Calculated properties

At the r2SCAN+rVV10 level, BaAu₂O₄(100) [I4₁/a] with a Lu(10-10) [P6₃/mmc] overlayer (remark: this method failed a lab check: work of separation) shows a separation work of 7.75 J/m2.
At the r2SCAN+rVV10 level, BaTiO₃(110) [P4mm] with a CuBSe₂(101) [I-42d] overlayer shows a separation work of 1.18 J/m2, a minimum distance across the interface d_min of 1.32 Å and an interfacial dipole shift of 1.85 eV.
At the r2SCAN+rVV10 level, Ca₂Nb₂O₇(110) [Fd-3m] with an YB₁₂(110) [Fm-3m] overlayer (remark: this method failed a lab check: work of separation) shows a separation work of 1.38 J/m2.
At the r2SCAN+rVV10 level, Au(111) on MgGa2O4(001) (spinel structure) (remark: this method failed a lab check: a work of adhesion's change between two substrates) shows an ideal work of separation (W_sep) of 0.72 J/m2, a Wad (capped at 2γ_metal) of 0.72 J/m2 and a contact angle of 114 °.
At the r2SCAN+rVV10 level, Pd₅B₂(201) [C2/c] with a Ta₅N₆(0001) [P6₃/mcm] overlayer shows a separation work of 3.24 J/m2, a minimum distance across the interface d_min of 2.24 Å and a contact potential difference Φ(Ta₅N₆) − Φ(Pd₅B₂) of -0.71 eV.
According to r2SCAN+rVV10, LaB₆(111) with a Ni(111) overlayer (remark: this method failed its lab check) has an ideal work of separation (W_sep) of 2.89 J/m2, a Wad (capped at 2γ_metal) of 2.89 J/m2 and a contact angle of 80 °.
According to r2SCAN+rVV10, BaTiO₃(110) [P4mm] with a HfO₂(110) [Pca2₁] overlayer has a separation work of 2.04 J/m2, a minimum distance across the interface d_min of 1.94 Å and an interfacial dipole shift of 0.78 eV.
According to r2SCAN+rVV10, YPt₃(100) [Pm-3m] with an IrGe(001) [Pnma] overlayer has a separation work of 3.40 J/m2, a minimum distance across the interface d_min of 2.40 Å and a contact potential difference Φ(IrGe) − Φ(YPt₃) of -0.51 eV.
At the r2SCAN+rVV10 level, RbSmO₂(10-14) [R-3m] with a Ga₂AsP(112) [P-4m2] [zincblende (110)] overlayer shows a separation work of 0.62 J/m2, a minimum distance across the interface d_min of 1.85 Å and an interfacial dipole shift of 2.08 eV.
According to r2SCAN+rVV10, P63/mmc Re(10-10) on R-3c GaBO3(10-14) (remark: this method failed a lab check: work of separation) has a separation work of 1.29 J/m2.
At the r2SCAN+rVV10 level, Imma SiB3(100) on Fm-3m PbSe(100) shows a separation work of 1.99 J/m2, a minimum distance across the interface d_min of 2.05 Å and an interfacial dipole shift of 1.13 eV.
At the r2SCAN+rVV10 level, InF₃(01-12) [R-3c] with a SnWO₄(010) [Pnna] overlayer shows a separation work of 0.715 J/m2, a minimum distance across the interface d_min of 2.23 Å and an interfacial dipole shift of -2.40 eV.